Simulation summary

HSE06 + SOC predicts that the interface of AlAs with GaAs1−xSbx (x = 0.125) (substrate: GaAs(001)) has a conduction band offset of GaAs0.875Sb0.125 with respect to AlAs of -0.113 eV, a valence band offset of AlAs with respect to GaAs0.875Sb0.125 of -0.802 eV, a theoretical Eg(AlAs) of 1.97 eV and a theoretical Eg(GaAs0.875Sb0.125) of 1.06 eV. HSE06 + SOC predicts that the interface of AlAs1−xPx (x = 0.375) with ZnxCd1−xS (x = 0.4375) (substrate: Ge(110)) (remark: this method failed a lab check: barrier for electrons) has a conduction band offset of Zn0.4375Cd0.5625S with respect to AlAs0.625P0.375 of -0.495 eV. HSE06 + SOC gives the interface of Si1−xGex (x = 0.8125) with Si1−xSnx (x = 0.09375) (substrate: Si0.25Ge0.75(001)) a conduction band offset of Si0.90625Sn0.09375 with respect to Si0.1875Ge0.8125 of -0.576 eV and a theoretical Eg(Si0.1875Ge0.8125) of 0.932 eV. a dielectric-dependent hybrid + SOC gives the interface of β-Al1.25In0.5Ga0.25O3 with β-Al1.5In0.25Ga0.25O3 (substrate: β-Ga2O3(001)) a conduction band offset of β-Al1.5In0.25Ga0.25O3 with respect to β-Al1.25In0.5Ga0.25O3 of 0.467 eV, a theoretical Eg(β-Al1.25In0.5Ga0.25O3) of 5.597 eV and a theoretical Eg(β-Al1.5In0.25Ga0.25O3) of 6.210 eV. HSE06 + SOC predicts that the interface of In0.25Al0.125Ga0.625N with InxGa1−xN (x = 0.25) (substrate: GaN(0001)) has a conduction band offset of In0.25Ga0.75N with respect to In0.25Al0.125Ga0.625N of -0.140 eV, a theoretical Eg(In0.25Al0.125Ga0.625N) of 2.449 eV and a theoretical Eg(In0.25Ga0.75N) of 2.295 eV. a dielectric-dependent hybrid + SOC gives the interface of Ca0.5Pb0.5Hf0.25Sn0.75O3 with KxNa1−xNbO3 (x = 0.5) (substrate: NdScO3(001)) (remark: this method failed a lab check: barrier for electrons) a conduction band offset of K0.5Na0.5NbO3 with respect to Ca0.5Pb0.5Hf0.25Sn0.75O3 of -1.867 eV. HSE06 + SOC gives the interface of Si1−xGex (x = 0.4375) with Si1−xGex (x = 0.03125) (substrate: Si0.5Ge0.5(001)) a conduction band offset of Si0.96875Ge0.03125 with respect to Si0.5625Ge0.4375 of -0.365 eV, a valence band offset of Si0.5625Ge0.4375 with respect to Si0.96875Ge0.03125 of 0.211 eV, a theoretical Eg(Si0.5625Ge0.4375) of 0.955 eV and a theoretical Eg(Si0.96875Ge0.03125) of 0.801 eV. HSE06 + SOC gives the interface of AlxGa1−xAs (x = 0.375) with AlxGa1−xAs (x = 0.9375) (substrate: Al0.9375Ga0.0625As(001)) a conduction band offset of Al0.9375Ga0.0625As with respect to Al0.375Ga0.625As of -0.138 eV, a valence band offset of Al0.375Ga0.625As with respect to Al0.9375Ga0.0625As of 0.342 eV, a theoretical Eg(Al0.375Ga0.625As) of 1.79 eV and a theoretical Eg(Al0.9375Ga0.0625As) of 1.99 eV. HSE06 + SOC predicts that the interface of In0.625Al0.375As0.875Sb0.125 with In0.0625Ga0.9375As0.75Sb0.25 (substrate: InP(001)) has a conduction band offset of In0.0625Ga0.9375As0.75Sb0.25 with respect to In0.625Al0.375As0.875Sb0.125 of -0.0770 eV, a valence band offset of In0.625Al0.375As0.875Sb0.125 with respect to In0.0625Ga0.9375As0.75Sb0.25 of -0.237 eV, a theoretical Eg(In0.625Al0.375As0.875Sb0.125) of 0.896 eV and a theoretical Eg(In0.0625Ga0.9375As0.75Sb0.25) of 0.582 eV. HSE06 + SOC gives the interface of Mg0.0625Cd0.0625Zn0.875O with ZnO (substrate: GaN(10−10)) a conduction band offset of ZnO with respect to Mg0.0625Cd0.0625Zn0.875O of 0.077 eV, a theoretical Eg(Mg0.0625Cd0.0625Zn0.875O) of 2.430 eV and a theoretical Eg(ZnO) of 2.475 eV. HSE06 + SOC gives the interface of GaAs1−xSbx (x = 0.4375) with AlAs (substrate: GaAs0.5625Sb0.4375(001)) a conduction band offset of AlAs with respect to GaAs0.5625Sb0.4375 of 0.121 eV, a valence band offset of GaAs0.5625Sb0.4375 with respect to AlAs of 0.865 eV, a theoretical Eg(GaAs0.5625Sb0.4375) of 0.706 eV and a theoretical Eg(AlAs) of 1.69 eV. HSE06 + SOC gives In0.1875Ga0.8125Sb/AlAs0.1875Sb0.8125 on InAs(001) a conduction band offset of AlAs0.1875Sb0.8125 with respect to In0.1875Ga0.8125Sb of 0.400 eV, a valence band offset of In0.1875Ga0.8125Sb with respect to AlAs0.1875Sb0.8125 of 0.633 eV, a theoretical Eg(In0.1875Ga0.8125Sb) of 0.439 eV and a theoretical Eg(AlAs0.1875Sb0.8125) of 1.472 eV. HSE06 + SOC gives the interface of AlxGa1−xN (x = 0.1875) with In0.125Al0.4375Ga0.4375N (substrate: GaN(0001)) a conduction band offset of In0.125Al0.4375Ga0.4375N with respect to Al0.1875Ga0.8125N of -0.082 eV, a theoretical Eg(Al0.1875Ga0.8125N) of 3.572 eV and a theoretical Eg(In0.125Al0.4375Ga0.4375N) of 3.548 eV. HSE06 + SOC gives the interface of GaAs1−xPx (x = 0.875) with In0.125Al0.0625Ga0.8125As (substrate: GaAs(001)) a conduction band offset of In0.125Al0.0625Ga0.8125As with respect to GaAs0.125P0.875 of -0.165 eV, a valence band offset of GaAs0.125P0.875 with respect to In0.125Al0.0625Ga0.8125As of -0.262 eV, a theoretical Eg(GaAs0.125P0.875) of 1.61 eV and a theoretical Eg(In0.125Al0.0625Ga0.8125As) of 1.19 eV. a dielectric-dependent hybrid + SOC gives the interface of BaHfxTi1−xO3 (x = 0.25) with SrHfO3 (substrate: SrHfO3(001)) (remark: this method failed a lab check: barrier for electrons) a conduction band offset of SrHfO3 with respect to BaHf0.25Ti0.75O3 of 2.38 eV. HSE06 + SOC predicts that the interface of InxAl1−xSb (x = 0.0625) with GaSb (substrate: GaSb(110)) has a conduction band offset of GaSb with respect to In0.0625Al0.9375Sb of -0.385 eV, a valence band offset of In0.0625Al0.9375Sb with respect to GaSb of -0.361 eV, a theoretical Eg(In0.0625Al0.9375Sb) of 1.340 eV and a theoretical Eg(GaSb) of 0.593 eV. HSE06 + SOC predicts that the interface of In0.0625Al0.25Ga0.6875N with GaN (substrate: GaN(0001)) has a conduction band offset of GaN with respect to In0.0625Al0.25Ga0.6875N of -0.107 eV, a theoretical Eg(In0.0625Al0.25Ga0.6875N) of 3.473 eV and a theoretical Eg(GaN) of 3.223 eV. HSE06 + SOC predicts that Hg0.4375Zn0.5625Se/GaAs0.5625Sb0.4375 on AlAs0.625Sb0.375(110) (remark: this method failed a lab check: barrier for electrons) has a conduction band offset of GaAs0.5625Sb0.4375 with respect to Hg0.4375Zn0.5625Se of 0.611 eV. HSE06 + SOC gives the interface of Si1−xGex (x = 0.15625) with Si1−xSnx (x = 0.09375) (substrate: Ge(001)) a conduction band offset of Si0.90625Sn0.09375 with respect to Si0.84375Ge0.15625 of 0.0728 eV, a valence band offset of Si0.84375Ge0.15625 with respect to Si0.90625Sn0.09375 of -0.0220 eV and a theoretical Eg(Si0.84375Ge0.15625) of 0.510 eV. HSE06 + SOC predicts that the interface of AlSb with InxGa1−xSb (x = 0.0625) (substrate: InAs(110)) has a conduction band offset of In0.0625Ga0.9375Sb with respect to AlSb of -0.376 eV, a valence band offset of AlSb with respect to In0.0625Ga0.9375Sb of -0.451 eV, a theoretical Eg(AlSb) of 1.362 eV and a theoretical Eg(In0.0625Ga0.9375Sb) of 0.534 eV. HSE06 + SOC gives InP/In0.6875Ga0.3125As0.1875P0.8125 on InP(001) a conduction band offset of In0.6875Ga0.3125As0.1875P0.8125 with respect to InP of -0.023 eV, a valence band offset of InP with respect to In0.6875Ga0.3125As0.1875P0.8125 of -0.178 eV, a theoretical Eg(InP) of 1.384 eV and a theoretical Eg(In0.6875Ga0.3125As0.1875P0.8125) of 1.184 eV. a dielectric-dependent hybrid + SOC gives the interface of YInO3 with LaGaxSc1−xO3 (x = 0.75) (substrate: YInO3(001)) (remark: this method failed a lab check: barrier for electrons) a conduction band offset of LaGa0.75Sc0.25O3 with respect to YInO3 of 1.326 eV. HSE06 + SOC gives the interface of Al0.375Ga0.625As0.875P0.125 with In0.3125Al0.6875As0.9375P0.0625 (substrate: AlAs(001)) a conduction band offset of In0.3125Al0.6875As0.9375P0.0625 with respect to Al0.375Ga0.625As0.875P0.125 of -0.125 eV, a valence band offset of Al0.375Ga0.625As0.875P0.125 with respect to In0.3125Al0.6875As0.9375P0.0625 of 0.049 eV, a theoretical Eg(Al0.375Ga0.625As0.875P0.125) of 1.870 eV and a theoretical Eg(In0.3125Al0.6875As0.9375P0.0625) of 1.794 eV. HSE06 + SOC predicts that the interface of InxGa1−xAs (x = 0.4375) with GaAs1−xSbx (x = 0.375) (substrate: In0.375Al0.625As(001)) has a conduction band offset of GaAs0.625Sb0.375 with respect to In0.4375Ga0.5625As of 0.373 eV, a valence band offset of In0.4375Ga0.5625As with respect to GaAs0.625Sb0.375 of -0.325 eV, a theoretical Eg(In0.4375Ga0.5625As) of 0.719 eV and a theoretical Eg(GaAs0.625Sb0.375) of 0.766 eV. HSE06 + SOC predicts that the interface of InAs1−xPx (x = 0.875) with InAs1−xPx (x = 0.6875) (substrate: InP(001)) has a conduction band offset of InAs0.3125P0.6875 with respect to InAs0.125P0.875 of -0.089 eV, a valence band offset of InAs0.125P0.875 with respect to InAs0.3125P0.6875 of -0.125 eV, a theoretical Eg(InAs0.125P0.875) of 1.234 eV and a theoretical Eg(InAs0.3125P0.6875) of 1.020 eV. HSE06 + SOC gives the interface of InP with InAs1−xPx (x = 0.5) (substrate: InAs0.25P0.75(001)) a conduction band offset of InAs0.5P0.5 with respect to InP of -0.228 eV, a valence band offset of InP with respect to InAs0.5P0.5 of -0.242 eV, a theoretical Eg(InP) of 1.30 eV and a theoretical Eg(InAs0.5P0.5) of 0.825 eV. HSE06 + SOC predicts that the interface of Zn0.0625Cd0.3125Mg0.625S with Zn0.625Cd0.375S0.8125Se0.1875 (substrate: ZnSe(001)) has a conduction band offset of Zn0.625Cd0.375S0.8125Se0.1875 with respect to Zn0.0625Cd0.3125Mg0.625S of -0.350 eV, a valence band offset of Zn0.0625Cd0.3125Mg0.625S with respect to Zn0.625Cd0.375S0.8125Se0.1875 of -0.648 eV, a theoretical Eg(Zn0.0625Cd0.3125Mg0.625S) of 3.470 eV and a theoretical Eg(Zn0.625Cd0.375S0.8125Se0.1875) of 2.472 eV. HSE06 + SOC gives the interface of In0.0625Al0.1875Ga0.75N with GaN (substrate: GaN(10−10)) a conduction band offset of GaN with respect to In0.0625Al0.1875Ga0.75N of -0.0258 eV, a theoretical Eg(In0.0625Al0.1875Ga0.75N) of 3.31 eV and a theoretical Eg(GaN) of 3.22 eV. HSE06 + SOC gives the interface of In0.25Ga0.75As0.25Sb0.75 with In0.0625Al0.5625Ga0.375As0.5Sb0.5 (substrate: GaSb(001)) a conduction band offset of In0.0625Al0.5625Ga0.375As0.5Sb0.5 with respect to In0.25Ga0.75As0.25Sb0.75 of 0.404 eV, a valence band offset of In0.25Ga0.75As0.25Sb0.75 with respect to In0.0625Al0.5625Ga0.375As0.5Sb0.5 of 0.338 eV, a theoretical Eg(In0.25Ga0.75As0.25Sb0.75) of 0.323 eV and a theoretical Eg(In0.0625Al0.5625Ga0.375As0.5Sb0.5) of 1.06 eV. HSE06 + SOC gives the interface of GaAs1−xPx (x = 0.125) with Al0.125Ga0.875As0.875P0.125 (substrate: GaAs(001)) a conduction band offset of Al0.125Ga0.875As0.875P0.125 with respect to GaAs0.875P0.125 of 0.0655 eV, a valence band offset of GaAs0.875P0.125 with respect to Al0.125Ga0.875As0.875P0.125 of 0.0726 eV, a theoretical Eg(GaAs0.875P0.125) of 1.40 eV and a theoretical Eg(Al0.125Ga0.875As0.875P0.125) of 1.54 eV. HSE06 + SOC predicts that the interface of GaAs1−xPx (x = 0.4375) with In0.25Al0.75As0.9375P0.0625 (substrate: GaAs(001)) has a conduction band offset of In0.25Al0.75As0.9375P0.0625 with respect to GaAs0.5625P0.4375 of -0.094 eV, a valence band offset of GaAs0.5625P0.4375 with respect to In0.25Al0.75As0.9375P0.0625 of 0.229 eV, a theoretical Eg(GaAs0.5625P0.4375) of 1.672 eV and a theoretical Eg(In0.25Al0.75As0.9375P0.0625) of 1.807 eV. HSE06 + SOC predicts that the interface of In0.3125Ga0.6875As0.5625Sb0.4375 with InxAl1−xAs (x = 0.0625) (substrate: In0.25Al0.75As(001)) has a conduction band offset of In0.0625Al0.9375As with respect to In0.3125Ga0.6875As0.5625Sb0.4375 of 0.273 eV, a valence band offset of In0.3125Ga0.6875As0.5625Sb0.4375 with respect to In0.0625Al0.9375As of 1.11 eV, a theoretical Eg(In0.3125Ga0.6875As0.5625Sb0.4375) of 0.466 eV and a theoretical Eg(In0.0625Al0.9375As) of 1.85 eV.